Simulation summary

cadmium dolomite (CdMgC<sub>2</sub>O<sub>6</sub>) by GGA-PBEsol → incompressibility 109 GPa
Ni<sub>7</sub>O<sub>8</sub> (space group P4/mmm, tetragonal) by r²SCAN+U → cell volume per atom 9.5 Å³/atom
ThPt2 (space group I4/mmm) by r²SCAN → smallest principal plasma frequency ħω_p 4.32 eV, solar absorptivity of a planar surface 48 %, plasmonic quality factor −ε<sub>1</sub>/ε<sub>2</sub> at 633 nm 0.00, 633 nm reflectivity 53 %, visible light transmission (VLT) at 10 nm film thickness 20 %, polarization contrast in reflectance at 633 nm 9 points
RuLi<sub>2</sub>Ge (space group F-43m, cubic) by GGA-PBEsol → E<sub>f</sub> -0.25 eV atom⁻¹
CsGdPt6B2 (space group P6/mmm) by r²SCAN → maximum local moment m<sub>max</sub> 7.04 μB, μ<sub>0M</sub> 0.00 T, magnitude of the spin polarisation of the Fermi-level density of states 0.0 %, energy of the lowest non-ferromagnetic order relative to the ferromagnetic state -1 meV per magnetic atom
ZnBeSeTe (space group R3m, rhombohedral) by mBJ → calculated band gap E<sub>g</sub> 2.68 eV
NaZn13-type Cu<sub>13</sub>Ba by r²SCAN → cell volume per atom 13.9 Å³/atom
AlTi<sub>2</sub>B<sub>2</sub> (space group P-6m2, hexagonal) by r²SCAN → mass per unit volume 3.99 g/cm^3, decomposition energy ΔE<sub>d</sub> (compound minus competing phases) 19 meV atom⁻¹, E<sub>coh</sub> per atom 5.88 eV atom⁻¹, total DOS at the Fermi energy 0.28 per eV per atom